NiPdF5 (space group P-1) | r²SCAN+U shifted to the HSE06 gap | long-wavelength index of refraction 1.95 | optical permittivity ε_opt 3.80 | refractive index at 589 nm 2.18 | optical birefringence (λ → ∞) 0.605 | birefringence value (Δn) at λ = 589 nm 1.061 | photon energy at which the direct absorption coefficient reaches 1 μm⁻¹ 2.89 eV
CoS2O8 (space group P1, No. 1) | r²SCAN+U shifted to the HSE06 gap | long-wavelength index of refraction 2.10 | optical permittivity ε_opt 4.42 | refractive index at 589 nm 2.03 | optical birefringence (λ → ∞) 0.277 | birefringence value (Δn) at λ = 589 nm 0.433 | photon energy at which the direct absorption coefficient reaches 1 μm⁻¹ 1.42 eV